Calculated properties

C₉H₄N₂O₄Pb [#14] by r²SCAN+rVV10 => in-plane m_e* 7.4 mₑ, electron effective mass m_n* (density of states) 12 mₑ, effective density of states for electrons at T = 300 K 1.1e+21 per cm³, ΔE to next CB 0.00 eV, effective hole mass 3.5 mₑ, in-plane effective mass of holes 2.3 mₑ